TlInF6 [R-3] (on the lattice of TlGaF6) was studied in PBEsol, where its Voigt–Reuss–Hill shear modulus equals 17.16 GPa, its Hill-averaged Young's modulus equals 46.24 GPa, its elastic stiffness c11 equals 71.20 GPa, its elastic stiffness c12 equals 31.83 GPa and its elastic stiffness c13 equals 46.56 GPa.